[r2SCAN] zincite (zinc(II) oxide), pair made of a substitutional Ag impurity at the Zn site and a substitutional Cl impurity at the O site (AgZn–ClO): relative energy of the most stable configuration found at 3.23 Å separation (q = 0, closest pair set to zero) = 0.34 eV, relative energy of the most stable configuration found at 3.79 Å separation (q = 0, closest pair set to zero) = 0.43 eV, relative energy of the most stable configuration found at 4.57 Å separation (q = 0, closest pair set to zero) = 0.44 eV
[r2SCAN] rutile SnO2 [P42/mnm], Ga on Sn's site next to Zn on Sn's site: relative energy of the most stable configuration found at 4.76 Å separation (q = -3, closest pair set to zero) = -0.25 eV